Crystal & Method & Remark & Result \\
\hline
73.4HfO$_2$–14.6Sc$_2$O$_3$–12Al$_2$O$_3$ glass (mol%) & r2SCAN+rVV10 & a learned potential made the glass; this method failed its lab check; its conductivities tend to be low & Allen-Feldman thermal conductivity (600 K) 1.04 W/(m K) \\
59.9HfO$_2$–27.1SiO$_2$–13Al$_2$O$_3$ glass (mol%) & r2SCAN+rVV10 & a learned potential made the glass; this method failed its lab check; its conductivities tend to be low & Allen-Feldman thermal conductivity (100 K) 0.344 W/(m K); Allen-Feldman thermal conductivity (150 K) 0.483 W/(m K); Allen-Feldman thermal conductivity (200 K) 0.591 W/(m K); Allen-Feldman thermal conductivity (250 K) 0.671 W/(m K); Allen-Feldman thermal conductivity (400 K) 0.810 W/(m K); Allen-Feldman thermal conductivity (500 K) 0.856 W/(m K) \\
58.7Ta$_2$O$_5$–41.3GeO$_2$ glass (mol%) & r2SCAN+rVV10 & a learned potential made the glass; this method failed its lab check; its conductivities tend to be low & Allen-Feldman thermal conductivity (600 K) 0.757 W/(m K) \\
Hf$_{0.62}$Y$_{0.38}$O$_{0.886}$N$_{0.616}$ glass & r2SCAN+rVV10 & a learned potential made the glass; this method failed its lab check; its conductivities tend to be low & Allen-Feldman thermal conductivity (100 K) 0.399 W/(m K); Allen-Feldman thermal conductivity (150 K) 0.534 W/(m K); Allen-Feldman thermal conductivity (200 K) 0.633 W/(m K); Allen-Feldman thermal conductivity (250 K) 0.704 W/(m K); Allen-Feldman thermal conductivity (400 K) 0.818 W/(m K); Allen-Feldman thermal conductivity (500 K) 0.853 W/(m K) \\
amorphous Sb17Ge15Te47S21 & r2SCAN+rVV10 & a learned potential made the glass; this method failed its lab check; its conductivities tend to be low & Allen-Feldman thermal conductivity (600 K) 0.134 W/(m K) \\
72.4Al$_2$O$_3$–27.6ZrO$_2$ glass (mol%) & r2SCAN+rVV10 & a learned potential made the glass; this method failed its lab check; its conductivities tend to be low & Allen-Feldman thermal conductivity (100 K) 0.509 W/(m K); Allen-Feldman thermal conductivity (150 K) 0.807 W/(m K); Allen-Feldman thermal conductivity (200 K) 1.04 W/(m K); Allen-Feldman thermal conductivity (250 K) 1.21 W/(m K); Allen-Feldman thermal conductivity (400 K) 1.50 W/(m K); Allen-Feldman thermal conductivity (500 K) 1.60 W/(m K) \\
amorphous Hf45Mg39Zr16 oxynitride with 7% N & r2SCAN+rVV10 & a learned potential made the glass; this method failed its lab check; its conductivities tend to be low & Allen-Feldman thermal conductivity (600 K) 1.02 W/(m K) \\
Sb$_5$Se$_{61}$S$_{34}$ glass & r2SCAN+rVV10 & a learned potential made the glass; this method failed its lab check; its conductivities tend to be low & Allen-Feldman thermal conductivity (600 K) 0.131 W/(m K) \\
amorphous Sn62In26Zn12 oxide & r2SCAN+rVV10 & a learned potential made the glass; this method failed its lab check; its conductivities tend to be low & Allen-Feldman thermal conductivity (100 K) 0.433 W/(m K); Allen-Feldman thermal conductivity (150 K) 0.575 W/(m K); Allen-Feldman thermal conductivity (200 K) 0.673 W/(m K); Allen-Feldman thermal conductivity (250 K) 0.742 W/(m K); Allen-Feldman thermal conductivity (400 K) 0.849 W/(m K); Allen-Feldman thermal conductivity (500 K) 0.881 W/(m K) \\
amorphous Si61Y39 oxynitride with 29% N & r2SCAN+rVV10 & a learned potential made the glass; this method failed its lab check; its conductivities tend to be low & Allen-Feldman thermal conductivity (600 K) 0.952 W/(m K) \\
amorphous Al65Si35 oxynitride with 48% N & r2SCAN+rVV10 & a learned potential made the glass; this method failed its lab check; its conductivities tend to be low & Allen-Feldman thermal conductivity (100 K) 0.533 W/(m K); Allen-Feldman thermal conductivity (150 K) 0.855 W/(m K); Allen-Feldman thermal conductivity (200 K) 1.10 W/(m K); Allen-Feldman thermal conductivity (250 K) 1.29 W/(m K); Allen-Feldman thermal conductivity (400 K) 1.60 W/(m K); Allen-Feldman thermal conductivity (500 K) 1.71 W/(m K) \\
60In$_2$O$_3$–30.4SiO$_2$–9.6SnO$_2$ glass (mol%) & r2SCAN+rVV10 & a learned potential made the glass; this method failed its lab check; its conductivities tend to be low & Allen-Feldman thermal conductivity (100 K) 0.410 W/(m K); Allen-Feldman thermal conductivity (150 K) 0.534 W/(m K); Allen-Feldman thermal conductivity (200 K) 0.617 W/(m K); Allen-Feldman thermal conductivity (250 K) 0.673 W/(m K); Allen-Feldman thermal conductivity (400 K) 0.761 W/(m K); Allen-Feldman thermal conductivity (500 K) 0.787 W/(m K) \\